Q: What does r2SCAN+U, quasi-harmonic to first order give for As1 Ni1 O3 (space group No. 162)?
A: The orientation-averaged CLTE at 300 K calculated with r²SCAN+U is 6.4 ppm/K, the r²SCAN+U average coefficient of linear thermal expansion between 300 and 1000 K is 7.8 ppm/K, the mode-averaged Gruneisen parameter ⟨γ⟩ at T = 300 K calculated with r²SCAN+U is 0.77 and the αK_T at 300 K from r²SCAN+U is 1.88 MPa/K.